Compound, Symmetry, System, Functional, Remark, Result
W0.938Cr0.062Te2, P6_3/mmc, randomly mixed alloy, r2SCAN+rVV10, -, ΔHf -0.1 eV per atom
Hf1 N8 Si5, I-4, -, G0W0+BSE, -, ground-state direct-exciton binding energy 0.411 eV; refractive index at 589 nm including excitonic effects 2.331
Ag1 Al2 Co1, Fm-3m, -, SCAN, -, density of states within about 0.2 eV of the Fermi energy 0.573 states/eV per atom; mean Fermi speed 5.228 10⁵ m/s
K2 O11 Ti5, C2/m, -, r2SCAN+U, -, B0 62 GPa
La2 Mo2 O7, I4_1/a, -, r2SCAN+U, -, rms vibrational amplitude of lanthanum in the c direction at 298 K 0.079 Å; rms vibrational amplitude of lanthanum in a direction perpendicular to c at 298 K 0.080 Å; rms vibrational amplitude of molybdenum in the c direction at 298 K 0.056 Å; rms vibrational amplitude of molybdenum in a direction perpendicular to c at 298 K 0.057 Å; rms vibrational amplitude of oxygen in the c direction at 298 K 0.079 Å; rms vibrational amplitude of oxygen in a direction perpendicular to c at 298 K 0.078 Å
Cd5 Se2 Te4 Zn1, P3m1, -, r²SCAN, -, ΔHf -0.6 eV per atom
C2H3K2O5P, P2_1/c, at 300 K, r2SCAN+rVV10, -, a-axis lattice thermal conductivity of a single 100 nm grain 1.1 W/mK
Cu2InGaSe4, I-4, -, HSE06 + SOC, -, "intrinsic a-axis thermopower at 600 K -639 μV K⁻¹; intrinsic a-axis thermopower at 900 K -409 μV K⁻¹; thermopower S (undoped, c direction, 600 K) -610 μV K⁻¹; thermopower S (undoped, c direction, 900 K) -384 μV K⁻¹"
Ba1 Ca3 Ni1, Pm-3m, -, r²SCAN, "metallic, and in good metals electrons carry most of the heat", Pugh's ratio B/G 1.81; longitudinal wave speed cL 3.72 km/s; transverse speed of sound 2.10 km/s; average acoustic velocity 2.34 km/s; characteristic Debye temperature Θ 208 K; minimal lattice thermal conductivity (k_min) 0.39 W/mK
ordered Zn0.25Hg0.75S0.5Te0.5, R3m, on the lattice of CdHg3S2Te2, GGA-PBEsol, -, lowest zone-center optical phonon frequency (negative if imaginary) 21.51 1/cm
Al5 Mo1 Nb1 Pt1, Pmm2, -, HSE, doubtful: it includes the strain energy of another functional's geometry, ΔHf -0.6 eV per atom
Ba2SiSe3S, P21/m, -, r2SCAN+rVV10 and r2SCAN, -, frequency of the strongest IR mode 504 1/cm; band strength A of the most intense IR absorption 460 km/mol; infrared intensity sum 1769 km/mol; frequency of the highest polar LO mode 528 1/cm
Ca3Sn2O7, Cmc21, -, r²SCAN, -, volume 13 Å³ per atom
Pt1 Ti5, Cmmm, -, r²SCAN, -, 3d-projected electron count per Ti site in the occupied bands 2.9; band center ε_3d − EF of occupied Ti states -1.27 eV; 5d-projected electron count per Pt site in the occupied bands 8.9; band center ε_5d − EF of occupied Pt states -4.31 eV
Co1 O6 Ru1 Ti1, P-31c, -, r2SCAN+U, -, average QTAIM atomic volume of Co 8.7 Å3; average QTAIM atomic volume of Ti 6.7 Å3; average QTAIM atomic volume of Ru 9.4 Å3; average QTAIM atomic volume of O 11.5 Å3
PdZn/α-Ga2O3(0001), -, -, r2SCAN with HSE06 band edges, this method failed its lab check, Schottky barrier height for electrons 1.27 eV; Schottky barrier height for holes 3.35 eV
Ca2Au6Sn3, P-62m, -, r²SCAN, -, D(EF) with spin-orbit interaction 0.35 per eV per atom
CuGa2PS2, I-4m2, -, SCAN, -, computed VBM–CBM gap 0.7 eV
K1 O8 V3, P2_1/m, electrons in the conduction band, HSE06 + SOC, -, maximum power factor divided by relaxation time at 300 K 7.0 ×10¹⁰ W/(m K² s); maximum power factor divided by relaxation time at 600 K 11 ×10¹⁰ W/(m K² s); maximum power factor divided by relaxation time at 900 K 13 ×10¹⁰ W/(m K² s)
O4 Sb1 W1, Pnc2, on the lattice of WBiO4, HSE, -, density of states within about 0.4 eV of the Fermi energy 0.225 states/eV per atom
Bi2 Ca2 S1 Sr2, I4/mmm, -4.5% uniaxial strain along [001], evGW0@r2SCAN, -, computed Eg^dir 1.274 eV
Ba2 Mg1 Zn2, C2/c, -, r²SCAN, -, DOS(EF) 0.98 per eV per atom
Al1 Cr1 S4 Zn1, Imma, -, r²SCAN, -, "3d-projected electron count per Zn site in the occupied bands 10; zinc 3d band centre (filled states only, valence band top at zero) -6.43 eV; 3p-projected electron count per Al site in the occupied bands 1.7; 3d-projected electron count per Cr site in the occupied bands 4.7; chromium 3d band centre (filled states only, valence band top at zero) -1.87 eV; 3p-projected electron count per S site in the occupied bands 4.8"
In1 Nb1 Pd14, P4/mmm, -, r²SCAN, -, imaginary dielectric function ε2 (interband only) at 3 eV 13; imaginary dielectric function ε2 (interband only) at 5 eV 5.6
Ca1 Fe1 O4, I4_1/a, -, MS-PBEl, -, net spin moment 0.0 μ_B/atom
Fe2Pd8Bi, C2/m, -, r²SCAN, -, G 42.7 GPa; modulus of elasticity 117 GPa; Poisson ratio 0.37; D_calc 11.4 g/cm³; bulk modulus B 156 GPa; universal elastic anisotropy (AU) 0.92
Al5 Hf1 Mn2, I4/mmm, -, r²SCAN, -, Js 0.54 T; spin polarization at EF -28 %
In2 S1 Se3 Zn1, P1, at 600 K, r2SCAN+rVV10, -, cubic-to-harmonic force ratio in percent at classical thermal displacements 28; four-phonon percentage of the total scattering rate of heat-carrying phonons 17; tunnelling contribution as a percentage of thermal conductivity 4
Ba6IrPd2Au, R3, 193Ir Mössbauer spectrum, r²SCAN, -, "δIS (Ir, rel. to Ir metal) 3.02 mm/s"
Al1 Cu1, Pm-3m, "+2.4% biaxial strain in the (001) plane, other dimensions held", GGA-PBEsol, -, lowest zone-center optical phonon frequency (negative if imaginary) 223.9 1/cm
Cs1 Ge1 I6 V1, C2, -, r2SCAN+U+rVV10, -, Js 0.058 T
Au1 F6 Ir1, P-1, -, HSE, -, computed VBM–CBM gap 1.8 eV